Crystal; Symmetry; Theory; Longest distance from Fr to its first shell of neighbours [Å]
francium bismuth antimonide (Fr₉Bi₂Sb); Immm; HSE06; 4.926